Calculated properties

PBEsol predicts that NaBa4Be2Zr2B6O18Cl3 (space group No. 102) has a unit cell volume (Z = 2) of 1047 Å³.
r2SCAN gives MgAgAs-type ErPtSb a unit cell volume (Z = 4) of 280.8 Å³.
PBE predicts that As (space group Pm-3m) has a unit cell volume (1 atom) of 20.50 Å³.
PET-OMat-S (machine-learned potential) predicts that Ga2AlBN4 (space group No. 111) has a unit cell volume (8 atoms) of 78.62 Å³ and a volume per atom of 9.828 Å³.
PET-OMAD-S (machine-learned potential) predicts that NiAs-type SnCu (space group P63/mmc) has a unit cell volume (4 atoms) of 72.99 Å³.
PBE predicts that ordered Ta0.5Nb0.5Ni3 (space group No. 123) has a unit cell volume of 100.0 Å³, a number of atoms in the cell of 8 and a volume per atom of 12.50 Å³.
LDA predicts that BaSrHf2O6 (space group No. 123) has a unit cell volume of 137.3 Å³ and a number of atoms in the cell of 10.
PET-OMAD-S (machine-learned potential) predicts that Sr2Pt5Mg5 (space group No. 38) has a unit cell volume of 477.9 Å³, a number of formula units Z of 2 and a volume per atom of 19.91 Å³.
PET-OMat-S (machine-learned potential) predicts that ordered In0.25Ga0.75P (space group No. 156) has a unit cell volume (8 atoms) of 177.9 Å³.
r2SCAN gives Cd2Sn3S4 (space group No. 166) a unit cell volume (hexagonal axes, Z = 3) of 693.4 Å³ and a volume per atom of 25.68 Å³.
PET-OMAD-S (machine-learned potential) gives ZnIn2SnN4 (space group Pm) a unit cell volume of 116.2 Å³ and a number of atoms in the cell of 8.
r²SCAN+U predicts that Ti2GeO5 (space group No. 29) has a unit cell volume (Z = 4) of 393.3 Å³.
r²SCAN+D3(BJ) predicts that C13H9BrN2O2Se (space group No. 14) has a unit cell volume (Z = 4) of 1216 Å³.
PBEsol gives RbKGa2H2 (space group Cm) a unit cell volume of 268.9 Å³, a number of formula units Z of 2 and a volume per atom of 22.41 Å³.
r2SCAN predicts that ZnGaSiN3 (space group No. 9) has a unit cell volume of 256.3 Å³ and a number of atoms in the cell of 24.
PET-OMAD-S (machine-learned potential) gives beta-lithium antimonide a unit cell volume of 272.7 Å³ and a number of atoms in the cell of 16.
r2SCAN gives Ge6Si5C3 (space group No. 8) a unit cell volume (Z = 2) of 466.0 Å³.
r2SCAN gives Cu3Si (space group P63/mmc) a unit cell volume of 93.36 Å³, a number of formula units Z of 2 and a volume per atom of 11.67 Å³.
spline MEAM (force field) gives hcp tantalum metal (space group No. 194) a unit cell volume (2 atoms) of 38.87 Å³.
r²SCAN+D3(BJ) predicts that C18H8O4 (space group No. 14) has a unit cell volume of 1183 Å³ and a number of formula units Z of 4.
HSE06 gives Ba3Bi2(PO4)4 (space group C2/c) a unit cell volume (100 atoms) of 1501 Å³.
r2SCAN gives Pt4AlSi (space group No. 129) a unit cell volume of 187.9 Å³ and a number of formula units Z of 2.
MS-B86bl predicts that Mo3Mg (space group No. 223) has a unit cell volume of 126.5 Å³, a number of atoms in the cell of 8 and a volume per atom of 15.81 Å³.
PBE gives AlBN2 (space group No. 156) a unit cell volume of 33.41 Å³ and a number of atoms in the cell of 4.
r2SCAN predicts that Y3Au7Si4 (space group C2/m) has a unit cell volume of 522.2 Å³ and a number of atoms in the cell of 28.
PBEsol gives magnesium cyanamide (space group No. 166) a unit cell volume (hexagonal axes) of 130.4 Å³ and a number of formula units Z of 3.
optB86b-vdW gives AgBiO2 (space group No. 11) a unit cell volume (Z = 2) of 142.8 Å³.
LDA predicts that CuZnInSe3 (space group No. 8) has a unit cell volume of 272.1 Å³, a number of atoms in the cell of 12 and a volume per atom of 22.68 Å³.
r2SCAN gives Zr2NbPt (space group No. 123) a unit cell volume of 75.96 Å³ and a number of formula units Z of 1.
r2SCAN gives Pb2TiVO6 (space group I4mm) a unit cell volume of 268.8 Å³ and a number of atoms in the cell of 20.
r2SCAN gives AlSiC2 (space group No. 115) a unit cell volume of 44.96 Å³ and a number of atoms in the cell of 4.
MACE-MPA-0 (machine-learned potential) predicts that AlW2 (space group Fmmm) has a unit cell volume (Z = 4) of 185.4 Å³ and a volume per atom of 15.45 Å³.